3C-Ag(100)/tetragonal LaOF(001) interface by r2SCAN+rVV10 -> shortest distance across 2.41 Å, interface dipole -0.419 eV
MnV2P3O12 (C2/c) by r2SCAN+U -> volume 12.2 Å³ per atom
SrNaRb2Cl5 (Cmc21) by r2SCAN+rVV10 -> energy above hull 41 meV/atom, cohesive energy 3.69 eV/atom, density 2.82 g/cm³
La3MnGa3 (C2/m) by r²SCAN -> formation energy -0.58 eV per atom
In/AlGaSb2(001) Schottky contact by r2SCAN with HSE06 band edges (remark: this method failed a lab check: a barrier's change between two contacts on one III–V crystal; this method failed a lab check: a barrier's change between two nitrides or other such compounds on Si or Ge) -> electron barrier 0.636 eV, hole barrier 0.212 eV
V2Se3Te (P-6m2) by rVV10 -> density 5.781 g/cm³, mean distance to the nearest neighbour 2.582 Å, lattice constant a 3.436 Å, lattice constant c 26.20 Å, mean distance from the V site to its 6 nearest neighbours 2.583 Å
Pt3MnCa2 (R-3m) by r²SCAN -> log moment slope with log volume 0.45, hydrostatic bulk modulus 117 GPa
CoNiAgF6 (C2/c) by r2SCAN+U shifted to the HSE06 gap -> theoretical onset above band gap 0.00 eV, onset of direct absorption at 10 per μm 1.79 eV, direct absorption at 589 nm 26 per μm, efficiency of an ideal solar cell 0.5 μm thick by direct absorption 27.0 %
Ag3CuNi (Cm) by MACE-MPA-0 (machine-learned potential) (remark: without LO-TO splitting) -> highest zone-center phonon frequency 177 cm⁻¹
In4La5Ge (P4/mmm) by r²SCAN -> field gradient Vzz (Ge) 10.9 ×10²¹ V/m², field gradient's asymmetry (Ge) 0.00, quadrupole coupling size (Ge) 51.9 MHz, highest NQR line (Ge) 8.65 MHz
LiRb2As (Cmcm), (0 1 0) surface plane, 16.4 Å slab by GGA-PBEsol -> surface electron affinity 2.47 eV
CoCuO3 (R-3) by r2SCAN+U -> electron density of states mass 13 m_e, effective density of conduction states at 300 K 1.2e+21 per cm³, distance to the next conduction band of its spin 0.11 eV, hole mass 3.0 m_e, hole density of states mass 10 m_e, effective density of valence states at 300 K 8.4e+20 per cm³
chalcopyrite-type zinc silicon phosphide, O substituting for P by HSE06 -> transition level above valence band (+1/-1) 1.62 eV, transition level below conduction band (+1/-1) 0.37 eV
Be5O4Te (C2221) by r²SCAN -> net magnetic moment 0.00 μB per atom
In2CuIr2CoTi2 (P-4m2) by r²SCAN -> elastic constant (C11) 278 GPa, elastic constant (C12) 107 GPa, elastic constant (C13) 161 GPa, elastic constant (C33) 220 GPa, elastic constant (C44) 85.2 GPa, elastic constant (C66) 31.6 GPa
Rh2Ni5Cr2 (C2/m) by r2SCAN + spin-orbit coupling -> magnetic anisotropy constant 0.67 MJ/m³, magnetic anisotropy energy 0.22 meV per magnetic atom
SnIrHf (P-62m) by r²SCAN -> unscreened plasma energy of free electrons 2.96 eV, least unscreened plasma energy over polarisations 0.85 eV, lowest plasmon 17.92 eV, sunlight absorbed by an opaque piece 51 %, daylight through a 10 nm film 20 %, width of hyperbolic range 0.49 eV
HfMnF6 (R-3) by HSE06 -> theoretical band gap 5.82 eV
Au2RbCs3Sb2 (Pm) by revM11 -> theoretical smallest direct gap 5.370 eV
C49 ZrSi2(001)/M-NdNbO4(010) Schottky contact by r2SCAN+rVV10 with HSE06 band edges (remark: this method failed a lab check: a barrier's change between two metals on one substrate; 4f levels left out) -> electron barrier 0.62 eV, hole barrier 4.56 eV
Lu2B4O9 (P-1) by r2SCAN+rVV10 -> shear modulus 95 GPa, Young's modulus 241 GPa
CoLa2MgC (P4/mmm), P = 8 GPa by GGA-PBEsol -> density of states within about 0.2 eV of the Fermi level 0.696 states/eV per atom
KScC2O6 (R-3) by HSE06 -> mean electron effective mass 1.09 electron masses
Fr4H2S (I-42d) by r2SCAN+rVV10 -> field gradient Vzz (S) 0.53 ×10²¹ V/m², field gradient's asymmetry (S) 0.00, quadrupole coupling size (S) 0.888 MHz, highest NQR line (S) 0.444 MHz